Calculated properties

With HSE06 hybrid DFT, we obtain for rock-salt GaTe (Fm-3m) (+2.25% biaxial strain in the (001) plane, other dimensions held) a lowest optical phonon at the zone centre (negative if imaginary) of 28.30 cm⁻¹.
Calculations on B5AlAs2Sb4 (P3m1) with MACE-MPA-0 (machine-learned potential) yield a lowest optical phonon at the zone centre (negative if imaginary) of 37.73 cm⁻¹.
With r2SCAN meta-GGA, we obtain for AuSbTe (C2/c, no. 15) a lowest optical phonon at the zone centre (negative if imaginary) of 37.16 cm⁻¹, a mean lattice thermal conductivity at 300 K of 2.238 W/(m K) and a mean lattice thermal conductivity at 300 K with a single isotope of each element of 2.247 W/(m K).
With SevenNet-l3i5 (machine-learned potential), we obtain for Sr$_{2}$SiO$_{4}$ (I4/mmm, no. 139) a lowest optical phonon at the zone centre (negative if imaginary) of 136.1 cm⁻¹.
Calculations on Pb8SSe3Te4 (R-3m) with PET-MAD-S 1.6 (machine-learned potential) yield a lowest optical phonon at the zone centre (negative if imaginary) of -31.78 cm⁻¹.
Calculations on RhLiRbCsBr$_{6}$ (P3m1, no. 156) (+3% biaxial strain parallel to (11-20), zero out-of-plane strain) with DFT (PBEsol) yield a lowest optical phonon at the zone centre (negative if imaginary) of 28.42 cm⁻¹, a mean electronic relative permittivity of 3.570 and a long-wavelength refractive index (mean over directions) of 1.889.
Calculations on GaZnTaGe (I-4m2, no. 119) with MACE-MPA-0 (machine-learned potential) yield a lowest optical phonon at the zone centre (negative if imaginary) of 63.76 cm⁻¹.
Calculations on MgBeGe2P4 (I-4) (+2% biaxial strain in the (110) plane) with r2SCAN meta-GGA yield a lowest optical phonon at the zone centre (negative if imaginary) of 127.4 cm⁻¹.
Calculations on SnMgNa$_{2}$S$_{4}$ (I-42m, no. 121) with BLYP+D3 yield a lowest optical phonon at the zone centre (negative if imaginary) of 19.98 cm⁻¹.
Calculations on NiNa$_{2}$O$_{2}$ (R-3m, no. 166) (fixed Ag$_{2}$NiO$_{2}$ cell) with DFT (PBEsol) yield a lowest optical phonon at the zone centre (negative if imaginary) of 116.5 cm⁻¹.
With N12, we obtain for Cd$_{3}$BeS$_{4}$ (I-42m, no. 121) a lowest optical phonon at the zone centre (negative if imaginary) of 67.83 cm⁻¹.
Calculations on YSeI (Pmmn) (-3% biaxial strain in the (001) plane) with rVV10 yield a lowest optical phonon at the zone centre (negative if imaginary) of 39.04 cm⁻¹.
Calculations on VPt (P4/mmm) (-1% biaxial strain in the (001) plane) with MEAM (force field) yield a lowest optical phonon at the zone centre (negative if imaginary) of 211.6 cm⁻¹.
Calculations on PdSrF$_{6}$ (Fm-3m, no. 225) (+3% biaxial strain parallel to (001), zero out-of-plane strain) with PET-MAD-S 1.6 (machine-learned potential) yield a lowest optical phonon at the zone centre (negative if imaginary) of -67.68 cm⁻¹.
With DFT (PBEsol), we obtain for KLuSe2 (P-3m1) (-1% biaxial strain in the (10-10) plane) a lowest optical phonon at the zone centre (negative if imaginary) of 82.88 cm⁻¹, a mean electronic relative permittivity of 5.782 and a long-wavelength refractive index (mean over directions) of 2.405.
Calculations on Pd$_{2}$W (Immm, no. 71) (biaxially strained by +1% in the (001) plane) with DFT (PBEsol) yield a lowest optical phonon at the zone centre (negative if imaginary) of 115.3 cm⁻¹.
With HSE06 hybrid DFT, we obtain for L12 TiNi3 (Pm-3m) a lowest optical phonon at the zone centre (negative if imaginary) of 189.1 cm⁻¹.
With DFT (PBEsol), we obtain for Ca$_{2}$BaBr$_{6}$ (P-31m, no. 162) (under uniaxial strain of +2.4% in the [0001] direction) a lowest optical phonon at the zone centre (negative if imaginary) of 23.72 cm⁻¹.
Calculations on PbSr$_{2}$S$_{4}$ (P2$_{1}$/m, no. 11) (fixed Sr$_{2}$GeS$_{4}$ cell) with DFT (PBEsol) yield a lowest optical phonon at the zone centre (negative if imaginary) of -83.83 cm⁻¹.
With r2SCAN+D3(BJ), we obtain for B$_{2}$ClBr$_{5}$ (Pm, no. 6) (under 2 GPa pressure) a lowest optical phonon at the zone centre (negative if imaginary) of 45.53 cm⁻¹.
Calculations on Sc$_{2}$MgGeO$_{6}$ (P-6m2, no. 187) with rigid-ion Morse (force field) yield a lowest optical phonon at the zone centre (negative if imaginary) of 87.89 cm⁻¹.
With HSE06 hybrid DFT, we obtain for PtFe$_{5}$ (Cmmm, no. 65) (remark: doubtful: the run may have ended in a false, metastable or unconverged electronic or spin state) a lowest optical phonon at the zone centre (negative if imaginary) of -228.7 cm⁻¹.
With r2SCAN meta-GGA, we obtain for chalcopyrite InCuS$_{2}$ (biaxially strained by -2% in the (100) plane) a lowest optical phonon at the zone centre (negative if imaginary) of 69.27 cm⁻¹.
Calculations on Bi$_{4}$Ga$_{4}$CdO (R3m, no. 160) with r2SCAN meta-GGA yield a lowest optical phonon at the zone centre (negative if imaginary) of -56.66 cm⁻¹.
Calculations on Al$_{3}$Ag$_{4}$ (Immm, no. 71) (biaxially strained by -1% in the (001) plane) with PET-MAD-S 1.6 (machine-learned potential) yield a lowest optical phonon at the zone centre (negative if imaginary) of 50.03 cm⁻¹.
With DFT (PBEsol), we obtain for La$_{6}$AsP$_{3}$Se$_{2}$ (C2, no. 5) (biaxially strained by +2.4% in the (100) plane) a lowest optical phonon at the zone centre (negative if imaginary) of 88.41 cm⁻¹.
With MACE-MPA-0 (machine-learned potential), we obtain for Cs$_{2}$B$_{2}$ZrO$_{6}$ (R-3m, no. 166) a lowest optical phonon at the zone centre (negative if imaginary) of 53.77 cm⁻¹.
With HSE06 hybrid DFT, we obtain for cinnabar HgTe (biaxially strained by -2% in the (11-20) plane) a lowest optical phonon at the zone centre (negative if imaginary) of 18.64 cm⁻¹.
Calculations on RbBrF2 (R-3m) (-0.75% biaxial strain in the (0001) plane) with r2SCAN meta-GGA yield a lowest optical phonon at the zone centre (negative if imaginary) of 67.80 cm⁻¹, a mean electronic relative permittivity of 2.115, a long-wavelength refractive index (mean over directions) of 1.454 and a birefringence (extraordinary less ordinary index) of 0.203.
With PET-OMat-S (machine-learned potential), we obtain for La2ZrNbGe2 (Immm) a lowest optical phonon at the zone centre (negative if imaginary) of 66.14 cm⁻¹.
Calculations on MgPtSn (F-43m) with PBEsol+SOC yield a lowest optical phonon at the zone centre (negative if imaginary) of 146.4 cm⁻¹.
With r2SCAN meta-GGA, we obtain for Y$_{6}$C$_{3}$Se$_{2}$S (C2/m, no. 12) (under 3 GPa pressure) a lowest optical phonon at the zone centre (negative if imaginary) of 129.1 cm⁻¹.